Measured properties

composition, source, Sommerfeld coefficient [mJ/(mol K²)]
"CeSn3 (Pm-3m, AuCu3 type, zero field)", measured, 75.2
"HfZn2 (Fd-3m, cubic Laves, MgCu2 type, zero magnetic field)", measured, 19.8
Ti (normal state), measured, 3.24
K, measured, 2.08